| compound | symmetry | case | functional | remark | result |
|---|---|---|---|---|---|
| orthorhombic nickel aluminum germanide (Ni4AlGe) | No. 26 | - | r²SCAN | - | field gradient Vzz (Al) 1.42 ×10²¹ V/m²; field gradient's asymmetry (Al) 0.34; quadrupole coupling size (Al) 5.04 MHz; highest NQR line (Al) 1.48 MHz; field gradient Vzz (Ge) 6.64 ×10²¹ V/m²; field gradient's asymmetry (Ge) 0.10 |
| tetragonal potassium indium bromide (K3In2Br5) | No. 139 | +1.12% [110]/[001] shear strain | r²SCAN | - | energy relative to the unstrained cell 0.050 meV/atom; shear stress 0.040 GPa |
| Hg5I2 | C2/m | - | HSE | - | theoretical band gap 0.63 eV |
| BaSc2O4 | Pnma | - | r²SCAN | - | energy above hull 50 meV/atom; cohesive energy 6.62 eV/atom; density 5.17 g/cm³ |
| Td-WTe2–1L-HfSe2 interface | - | - | r2SCAN+rVV10 | - | unrelaxed work of separation 0.252 J/m²; spacing 3.429 Å; work function of the contact 4.515 eV; change of vacuum level on adding the sheet 0.474 eV |
| cubic Mg-Zr-Pd-Ag compound MgZrPdAg | No. 216 | - | SevenNet-0 (machine-learned potential) | - | lowest optical phonon at the zone centre (negative if imaginary) 76.06 cm⁻¹ |
| Ti56Ca32Fe12 glass | - | - | r²SCAN | a learned potential made the glass; the alloy has partly unmixed | density 3.15 g/cm³ |
| chalcopyrite silver aluminum sulfide | - | temperature: 600, bands: hse06, carriers: holes, doping: 19 | AMSET without the carriers' screening of phonons (r2SCAN's bands fitted to HSE06's, with spin-orbit coupling) | - | mobility of holes at 600 K by AMSET 2 cm²/(V s); mobility of holes at 600 K by AMSET along the second-best axis 2 cm²/(V s); share of polar phonons in the pure crystal's scattering of holes at 600 K 88 %; rate at which polar phonons scatter holes in the pure crystal at 600 K 301.2 per ps; mobility with 10¹⁹ holes per cm³ at 600 K by AMSET 2 cm²/(V s); conductivity with 10¹⁹ holes per cm³ at 600 K by AMSET 3 S/cm |
| monoclinic In-Sn-Bi compound InSn3Bi(010) | No. 11 | film thickness 8.0 Å | HISS+SOC | doubtful: the cells may differ in a second way, such as a distortion that only some of them made, so their differences needn't come from the stated change | density of states within about 0.2 eV of the Fermi level 0.328 states/eV per atom |
| tetragonal cobalt zinc silicide (Co2ZnSi) | No. 123 | - | r²SCAN | - | bulk modulus 197 GPa |
| C17H13ClCuN4O4 | P-1 | - | r2SCAN+rVV10 | - | energy above hull 300 meV/atom; cohesive energy 5.10 eV/atom; density 1.81 g/cm³ |
| rhombohedral La2TeS | No. 166 | - | GGA-PBEsol | - | resistivity at 300 K 37.0 μΩ cm |
| 3R beta-CuSCN | R3m | holes | r2SCAN+SOC | - | Seebeck coefficient at 600 K (doping 1e+18 per cm³) 648 μV/K; Seebeck coefficient at 600 K (doping 1e+19 per cm³) 450 μV/K; Seebeck coefficient at 600 K (doping 1e+20 per cm³) 257 μV/K; Seebeck coefficient at 600 K (doping 1e+21 per cm³) 95 μV/K |
| monoclinic strontium tungsten oxide (Sr2WO5) | No. 15 | ε_biax = +2.4% in the (001) plane | HSE | - | lattice constant a 11.65 Å; lattice constant b 5.838 Å; lattice constant c 7.674 Å; density 5.976 g/cm³; mean distance to the nearest neighbour 2.065 Å; shortest distance from W to its first shell of neighbours 1.915 Å |
| monoclinic gallium selenide (Ga3Se4) | No. 13 | - | r2SCAN+rVV10 | - | theoretical least direct gap 1.05 eV |
| orthorhombic Sr-Ag-In compound SrAg2In | No. 62 | - | r²SCAN | - | states at the Fermi level per eV per atom of its element (Sr 4d) 0.37; states at the Fermi level per eV per atom of its element (Ag 4d) 0.040; states at the Fermi level per eV per atom of its element (In 5s) 0.024; states at the Fermi level per eV per atom of its element (In 5p) 0.61 |